Calculated properties

r2SCAN gives Pd3Rb2S6Zr in Fmmm a conduction-band effective mass of 0.89 m₀.

r2SCAN gives AlLa2O6Sc in R-3 (remark: doubtful: two programs disagree under PBEsol) a conduction-band effective mass of 2.84 m₀.

HSE06 predicts that Be5Hg3S7Se in P3m1 has a conduction-band effective mass of 0.32 m₀.

r2SCAN gives KNa2Au3As2 in R-3m a conduction-band effective mass of 0.17 m₀.

r²SCAN+rVV10 predicts that Ba3V2Se8 in R-3m has a conduction-band effective mass of 2.50 m₀.

r²SCAN+rVV10 gives RbBrCl in I4/mmm a conduction-band effective mass of 1.50 m₀.

r2SCAN predicts that AgAlBaF6 in P312 (at p = 1.5 GPa) has a conduction-band effective mass of 0.61 m₀.

r2SCAN gives NASICON-type AgO12P3Ti2 a conduction-band effective mass of 15.00 m₀.

r2SCAN gives Cd2S2Se3TeZn4 in C2 a conduction-band effective mass of 0.13 m₀.

r²SCAN+U gives O6TiWZn2 in R3 a conduction-band effective mass of 2.20 m₀.

r2SCAN gives LiSGaF (F6GaLiSr) a conduction-band effective mass of 0.59 m₀.

AM05 gives spinel Ga2O4Zn in Fd-3m a conduction-band effective mass of 0.24 m₀.

PBEsol gives As2BiK4Mg4Sb in I4mm a conduction-band effective mass of 0.12 m₀.

PBEsol predicts that FLaS in P4/nmm ((001) biaxial strain, ε = +1%) has a conduction-band effective mass of 0.45 m₀.

r2SCAN predicts that AuNbO8P2 in C2/m has a conduction-band effective mass of 1.40 m₀.

rMGGAC gives Mg3BN3 in P4/mmm a conduction-band effective mass of 0.32 m₀.